Computed values

Within revPBE, L12 Pt3Fe (Pm-3m, No. 221) (remark: not the ground state) is found to have a conventional cell volume of 60.84 Å³, a number of atoms in the cell of 4 and a volume per atom of 15.21 Å³.
TiMo3 (P4/mmm) was studied in r²SCAN, where its unit cell volume (Z = 1) equals 62.21 Å³.